Simulation summary

Task: estimate the r2SCAN result for SnTiAgS₄ in Imma, no. 74.
Answer: unit cell volume 597.5 Å³ and number of atoms in the cell 28

Task: estimate the r2SCAN+D3(BJ)-ATM result for thiourea (CH₄N₂S) phase VI in Pnma, no. 62.
Answer: unit cell volume 1007 Å³ and number of atoms in the cell 96

Task: estimate the r2SCAN+rVV10 result for HfPm₃Na₃S₈ in R-3m, no. 166.
Answer: unit cell volume (hexagonal axes, Z = 3) 1096 Å³

Task: estimate the HSE06 result for Mo₃TaTi₄C₆ in P1, no. 1.
Answer: unit cell volume (14 atoms) 160.0 Å³ and volume per atom 11.43 Å³